With r2SCAN, with independent particles, we obtain for Ba2Nb10O32Ta5 [R3] (gap: own, wavelength: 248, period: 100, width: 30, height: 150) a Re(ñ) of the film at 248 nm of 2.99 and an extinction coefficient k of the film at 248 nm of 1.40.